| Formula | Space group | System | Functional | Result |
|---|---|---|---|---|
| NiPd₄In₅ | P4/mmm | - | r2SCAN | permittivity at 633 nm (ε1) -2.0; permittivity at 633 nm (ε2) 8.5 |
| CaZnGa₂Al | I4̄m2 | under biaxial strain of +3% in the (001) plane | PET-OMAD-S (machine-learned potential) | lowest optical phonon at the zone centre (negative if imaginary) 60.20 cm⁻¹ |
| Ca₂La₂TeSe₃ | R3̄m | - | r2SCAN+rVV10, from the optical spectrum | plasma energy of the free electrons 3.28 eV |
| C₁₄H₁₂CuN₆O₂S₂ | P1̄ | - | r2SCAN+rVV10 | electrons per atom (filled shells, N 2p) 3.7; band centre from the valence band top (filled shells, N 2p) -5.00 eV; electrons per atom (filled shells, H 1s) 0.6; band centre from the valence band top (filled shells, H 1s) -7.05 eV; electrons per atom (filled shells, S 3p) 4.4; band centre from the valence band top (filled shells, S 3p) -2.08 eV |